Simulation summary

formula  space group  theory  result
Fe2RuCo3Ni6  Cm  DFT (PBEsol)  unit cell volume (Z = 2) 256.9 Å³; volume per atom 10.70 Å³
copper indium telluride  I4̄2d, no. 122  DFT (PBEsol)  conventional cell volume 472.9 Å³; number of formula units Z 4
ordered BiBr₀.₂₅Cl₀.₇₅  Cm, no. 8  r²SCAN+rVV10  volume of the unit cell 512.2 Å³; number of atoms in the cell 16
kesterite Cu2ZnSnSe4  I-4  PET-OMat-S (machine-learned potential)  volume of the conventional unit cell (Z = 2) 382.1 Å³
TiMo2Al2  P4/mbm  r²SCAN+SOC  volume of the unit cell 154.6 Å³; number of atoms in the cell 10; volume per atom 15.46 Å³
Lu2OCl  P-3m1  r²SCAN+rVV10  volume of the conventional unit cell 173.6 Å³; number of atoms in the cell 8; volume per atom 21.70 Å³
CoPd  Cmcm, no. 63  DFT (r2SCAN)  unit-cell volume 105.0 Å³; number of atoms in the cell 8
Ba  Im-3m  DFT (PBEsol)  cell volume V 116.1 Å³; number of atoms in the cell 2; volume per atom 58.05 Å³
MgHf2C  P63/mmc  DFT (r2SCAN)  unit cell volume 145.8 Å³; number of atoms in the cell 8
RhRuAl  Fmmm, no. 69  DFT (PBEsol)  conventional cell volume 343.8 Å³; number of atoms in the cell 24
half-Heusler ZrNiGe  F4̄3m, no. 216  DFT (PBEsol)  conventional cell volume (Z = 4) 197.2 Å³; volume per atom 16.44 Å³
La2Ir3CuAl4  P-4m2  DFT (r2SCAN)  unit cell volume (Z = 1) 188.4 Å³; volume per atom 18.84 Å³